First-principles data

crystal; space group; theory; result
Rb2CdNpO6; Fm-3m; r2SCAN meta-GGA; "interband contribution to ε_2 at 3 eV 6.7; interband contribution to ε_2 at 5 eV 7.3"
La2ZrSe5; Pnma; r2SCAN+rVV10; "Pugh's ratio B/G 2.02; longitudinal speed of sound 4.30 km s⁻¹; sound velocity v_T (shear mode) 2.35 km s⁻¹; Debye sound velocity v_D 2.62 km s⁻¹; θ_D 267 K; lower limit of lattice thermal conductivity 0.59 W/(m K)"